DFT results

When BaGa2SiS6 (P1, triclinic) (temperature: 90) is calculated with HSE06 hybrid DFT, the lattice thermal conductivity in its best direction at 90 K by the Boltzmann equation in HSE06 is 2.76 W/(m K), the mean lattice thermal conductivity with one isotope of each element at 90 K by the Boltzmann equation in HSE06 is 2.50 W/(m K), the share of the heat-carrying phonons' scattering that is by four-phonon collisions at 90 K by the Boltzmann equation in HSE06 is 6.0 %, the free path beyond which half of the heat is carried at 90 K by the Boltzmann equation in HSE06 is 70.7 nm, the lattice thermal conductivity along a at 90 K by the Boltzmann equation in HSE06 is 2.37 W/(m K) and the lattice thermal conductivity along b at 90 K by the Boltzmann equation in HSE06 is 2.64 W/(m K).